Calculated properties

At the HSE level, Ga 2p3/2 core-level photoemission in Ga3ScN4 [Cm, no. 8] shows a binding energy with respect to the top of the valence band of 1112.08 eV.
According to HSE, Al 2p3/2 core-level photoemission in beta-TiAl2O5 has a binding energy with respect to the top of the valence band of 70.88 eV.